| crystal | symmetry | functional | result |
|---|---|---|---|
| Mg2Zn3STe4 | R3m | MACE-MPA-0 (machine-learned potential) | unit cell volume (hexagonal axes) 883.8 Å³; number of formula units Z 3 |
| Ge2BiSb3Te8 | Cm, No. 8 | rev-vdW-DF2 | unit cell volume (Z = 2) 898.8 Å³ |
| Sc4AsSe3 | I4/mmm | r²SCAN | unit cell volume 326.7 Å³; number of atoms in the cell 16; volume per atom 20.42 Å³ |
| SrZn2MoN4 | P6522, No. 179 | r²SCAN | unit cell volume (48 atoms) 659.0 Å³ |
| Mg3Ti2O6 | C2/m, No. 12 | r2SCAN+U | unit cell volume (Z = 2) 222.6 Å³ |
| RbZnInBr6 | P312, No. 149 | r²SCAN | unit cell volume 316.1 Å³; number of atoms in the cell 9; volume per atom 35.12 Å³ |
| ordered TiTa0.5Nb0.5 | Cmmm, No. 65 | r²SCAN | unit cell volume 141.8 Å³; number of atoms in the cell 8 |
| Sr3Al2As4 | C2/c, No. 15 | r²SCAN | unit cell volume 972.0 Å³; number of atoms in the cell 36; volume per atom 27.00 Å³ |
| Ti30WMo6N39 | C2/m, No. 12 | r²SCAN | unit cell volume 1482 Å³; number of atoms in the cell 152 |
| NaRh2B2 | P6222 | r²SCAN | unit cell volume (15 atoms) 209.1 Å³; volume per atom 13.94 Å³ |
| CsMgAlH6 | Imma | r²SCAN | unit cell volume 456.8 Å³; number of atoms in the cell 36; volume per atom 12.69 Å³ |
| LiIrSi | P4/nmm, No. 129 | GGA-PBE | unit cell volume 98.52 Å³; number of formula units Z 2 |
| BaFeTeO6 | P312, No. 149 | r2SCAN+U | unit cell volume 134.5 Å³; number of atoms in the cell 9; volume per atom 14.95 Å³ |
| AlP | P42/mnm | DFT-LDA | unit cell volume (Z = 4) 167.6 Å³; volume per atom 20.95 Å³ |
| SrSn3Se4 | R3m, No. 160 | r2SCAN+rVV10 | unit cell volume (hexagonal axes, 24 atoms) 682.8 Å³ |
| Y6Si2SbSe3 | C2/m, No. 12 | r2SCAN+rVV10 | unit cell volume (Z = 2) 608.9 Å³ |
| Tl2Sb2O(PO4)2 | P21212, No. 18 | r²SCAN | unit cell volume (30 atoms) 536.7 Å³ |
| W2ReRh3 | P2/c, No. 13 | r²SCAN | unit cell volume 172.9 Å³; number of atoms in the cell 12 |
| CuMg9O10 | P-3m1 | GGA-PBE | unit cell volume 200.6 Å³; number of atoms in the cell 20 |
| ordered Sc0.75In0.25N | Cmmm, No. 65 | r²SCAN | unit cell volume 187.2 Å³; number of atoms in the cell 16; volume per atom 11.70 Å³ |
| ScNi2Zn | Fm-3m, No. 225 | r²SCAN | unit cell volume (16 atoms) 213.8 Å³; volume per atom 13.36 Å³ |
| Ca3GeTe4 | R3m, No. 160 | rev-vdW-DF2 | unit cell volume (hexagonal axes, Z = 3) 750.0 Å³ |
| Mg2ZnP2 | I-42d | r²SCAN | unit cell volume 409.8 Å³; number of formula units Z 4 |
| ordered Mg0.5Cd0.5S0.75Se0.25 | R3m, No. 160 | GGA-PBEsol | unit cell volume (hexagonal axes) 588.3 Å³; number of atoms in the cell 24 |